DFT results

Sc2MoAg (space group P4/mmm)
functional: r2SCAN
scandium 3d occupation number per atom: 1.9
EF-referenced center of mass of the occupied Sc 3d partial DOS: -1.30 eV
molybdenum 4d occupation number per atom: 5.6
EF-referenced center of mass of the occupied Mo 4d partial DOS: -1.25 eV
silver 4d occupation number per atom: 9.8
EF-referenced center of mass of the occupied Ag 4d partial DOS: -5.27 eV

CsB3H8 (space group Cmcm), neutral H vacancy (site 2 of 3), 72-atom cell
functional: HSE06
mean outward NN displacement Δr around the defect: 0.022 angstrom
maximum change in position of a host atom: 1.841 angstrom